Computed values

At the LDA level, HgMnS₂ [P3m1] (remark: not the ground state) shows a net magnetic moment of 4.95 μB per formula unit.
At the r2SCAN level, CuSrAsF₇ [P-1] shows a net magnetic moment of 0.00 μB per formula unit.
According to r2SCAN, NpCrNa₂Se₄ [P2/m] has a total magnetic moment per formula unit of 7.00 μB.
At the r2SCAN level, Ni₃CoV₂ [P4/mmm] (remark: another spin order may be lower) shows a total spin moment of 2.94 μB/formula unit.
At the r2SCAN+U level, TiSc₂O₅ [Cmc2₁] shows a net moment per formula unit of 0.00 μB.
According to LDA, CoRuMn₂ [Pmmm] (remark: another spin order may be lower) has a total magnetic moment of 4.46 μB per formula unit.
At the PBE+D3 level, Ga₃Sc₅ [P6₃/mcm] shows a total spin moment per formula unit of 0.00 μB.
According to r2SCAN+U, TiAcO₃ [Pnma] has a net magnetic moment of 0.00 μB/formula unit.
At the r2SCAN level, CrZn4 [I4/m] shows a total magnetic moment of 3.81 μB/formula unit.
At the HSE06 level, ZnMgTi₂La₄N₂ [I4/mmm] (remark: another spin order may be lower) shows a net moment per formula unit of 3.06 μB.
According to PBEsol, Nb₂Ba₂O₅N [P4/mmm] has a net magnetic moment of 0.00 μB/formula unit.
At the r2SCAN level, tetragonal calcium titanium oxide shows a total magnetic moment of 0.00 μB/formula unit.
According to HSE06, MnO2 [Fd-3m] has a magnetic moment of 0.00 μB per formula unit.
According to PBE, Co₅FeMn₂ [C2/m] (remark: another spin order may be lower) has a total spin moment of 16.20 μB per formula unit.
According to r2SCAN, sodium lutetium fluoride [P4/mmm] has a magnetic moment per formula unit of 0.00 μB.
At the r2SCAN level, alpha-ErLiO₂ (remark: 4f moments left out) shows a total magnetic moment of 0.00 μB per formula unit.
At the BEEF-vdW level, Co2Pt4Ni3 [C2/m] shows a net moment per formula unit of 7.04 μB.
According to r2SCAN, Co₂CsS₄ [I4/m] has a total spin moment of 0.00 μB per formula unit.
According to LDA, lanthanum tungsten nitride [C2/c] has a total magnetic moment per formula unit of 0.00 μB.
According to r2SCAN, Ge₂CN₄ [Pbca] has a total magnetic moment per formula unit of 0.00 μB.
At the r2SCAN level, Ni₅NaGe₃ [P4/mmm] shows a total spin moment of 0.00 μB per formula unit.
At the HSE06 level, hexagonal triuranium octaoxide (remark: other calculations of this phase find no net moment) shows a net moment of 2.00 μB per formula unit.
At the PBEsol level, TiAg₂BaSe₄ [P2/c] shows a total spin moment per formula unit of 0.00 μB.
According to r2SCAN+rVV10, Ag2Be2SnS5 [P-3m1] has a net moment of 0.00 μB/formula unit.